First-principles data

Task: estimate the r2SCAN+rVV10 result for AuBiSb in C2.
Answer: magnetic moment 0.00 μB per formula unit